Simulation summary

r²SCAN predicts that Ca5CAs2 (space group C2/m) has a unit cell volume (Z = 16) of 3310 Å³. r²SCAN predicts that trigonal Zn$_2$SrP$_2$ (space group P$\bar{3}$m1) has a unit cell volume (5 atoms) of 102.4 Å³. r²SCAN gives hexagonal Co$_6$FeGe (space group P$\bar{6}$m2) a unit cell volume of 89.20 Å³ and a number of atoms in the cell of 8. SG4 gives A15 Nb3Al (space group Pm-3n) a unit cell volume of 136.1 Å³ and a number of formula units Z of 2.